First-principles data

crystal & symmetry & functional & result \\
\hline
Ba$_2$Pd$_3$InSn$_4$ & P-4m2 & DFT (r2SCAN) & convex hull distance ΔE$_{hull}$ 24 meV per atom; crystal binding energy relative to isolated atoms 3.87 eV atom⁻¹; DOS at the Fermi level 0.42 per eV per atom; unrenormalized Sommerfeld coefficient γ$_0$ 10.0 mJ/(mol K²); calculated density 7.69 g/cm^3; ΔE$_f$ with SOC -0.691 eV atom⁻¹ \\
Sc$_3$Cu$_2$Ga$_2$ & Immm & DFT (r2SCAN) & convex hull distance ΔE$_{hull}$ 37 meV per atom; crystal binding energy relative to isolated atoms 4.14 eV atom⁻¹; DOS at the Fermi level 0.56 per eV per atom; unrenormalized Sommerfeld coefficient γ$_0$ 9.31 mJ/(mol K²); calculated density 5.38 g/cm^3 \\